Simulation summary

Calculations on BaRh4B in P6/mmm, no. 191 with r²SCAN yield a total spin moment of 0.91 μB/formula unit.
With r²SCAN, we obtain for LiSn3 in Cmce, no. 64 a net moment of 0.00 μB/formula unit.
Calculations on Fe3Zn in Cmmm with r²SCAN (remark: other calculations of this phase find no net moment) yield a net moment per formula unit of 7.68 μB.
Calculations on GdAg2RhC16N12 in Pm, no. 6 with r2SCAN+rVV10 (remark: the magnetic order is undecided) yield a total magnetic moment per formula unit of 7.00 μB.
Calculations on LiSr2BiTe in P63/mmc, no. 194 with r2SCAN+rVV10 yield a total magnetic moment of 0.00 μB per formula unit.
With r²SCAN, we obtain for LiYPb in F-43m a magnetic moment of 0.00 μB/formula unit.
With r2SCAN+rVV10, we obtain for KLiZnO2 in I-4m2 a net moment per formula unit of 0.00 μB.
With r2SCAN+U, we obtain for NaAgPuBr5 in C2/c, no. 15 a magnetic moment per formula unit of 5.00 μB.
Calculations on VCo4Al3 in P4/mmm, no. 123 with HSE06 (remark: another spin order may be lower) yield a magnetic moment of 2.64 μB/formula unit.
With r²SCAN, we obtain for BiHf7O16 in P1, no. 1 a magnetic moment of 0.00 μB per formula unit.
Calculations on Ba2PdTeO6 in Fm-3m, no. 225 with r²SCAN yield a total spin moment per formula unit of 0.00 μB.
Calculations on Cd3Sn in P63/mmc, no. 194 with r2SCAN+rVV10 yield a magnetic moment of 0.00 μB/formula unit.
Calculations on Co3NiCu3 in Imm2, no. 44 with BEEF-vdW (remark: another spin order may be lower) yield a total spin moment of 5.32 μB per formula unit.
Calculations on BaMoF6 in R-3, no. 148 with GGA-PBEsol yield a total spin moment of 2.0 μB/formula unit.
With r²SCAN, we obtain for Nb3V2Te4 in Cm a total magnetic moment of 0.00 μB per formula unit.
Calculations on Rb2CoPdF6 in C2/m, no. 12 with r2SCAN+U yield a total magnetic moment per formula unit of 2.0 Bohr magnetons.